Compound, Symmetry, Case, Method, Remark, Result
Cd2Sn2SbAs3, C2, electrons, r2SCAN+SOC, "The undoped crystal's own electrons and holes change the coefficient by 10 μV/K or more up to 10¹⁸ per cm³ at 300 K, up to 10¹⁸ at 600 K and up to 10¹⁹ at 900 K, and the second set's often at heavier doping and lower temperature too. Those values hang on the gap, and on giving electrons and holes the same relaxation time. r2SCAN usually makes a gap too narrow. HSE06 gives these bands a gap of 0.11 eV", peak τ-scaled power factor σS²/τ at 300 K 0.77 ×10¹⁰ W/(m K² s); peak τ-scaled power factor σS²/τ at 600 K 4.6 ×10¹⁰ W/(m K² s); peak τ-scaled power factor σS²/τ at 900 K 13 ×10¹⁰ W/(m K² s)
tetragonal double perovskite Ba2YTaO6, -, conduction electrons, r2SCAN+SOC, -, maximum S²σ/τ at 300 K for abs(S) ≥ 100 μV/K 21 ×10¹⁰ W/(m K² s)
TiIrZnAl, "F-43m, #216", conduction electrons, r2SCAN+SOC, "The undoped crystal's own electrons and holes change the coefficient by 10 μV/K or more up to 10¹⁹ per cm³ at 600 K and up to 10²⁰ at 900 K, and the second set's often at heavier doping and lower temperature too. Those values, of which some even have their sign reversed, hang on the gap, and on giving electrons and holes the same relaxation time. HSE06 gives these bands a gap of 0.71 eV", peak τ-scaled power factor σS²/τ at 300 K 18 ×10¹⁰ W/(m K² s); peak τ-scaled power factor σS²/τ at 600 K 53 ×10¹⁰ W/(m K² s); peak τ-scaled power factor σS²/τ at 900 K 85 ×10¹⁰ W/(m K² s)
Na2TiF6, "P321, #150", conduction electrons, HSE06+SOC, "The electrons are so heavy that they may hop rather than move in bands, which the calculation assumes", peak τ-scaled power factor σS²/τ at 300 K 0.74 ×10¹⁰ W/(m K² s); peak τ-scaled power factor σS²/τ at 600 K 0.56 ×10¹⁰ W/(m K² s); peak τ-scaled power factor σS²/τ at 900 K 0.41 ×10¹⁰ W/(m K² s)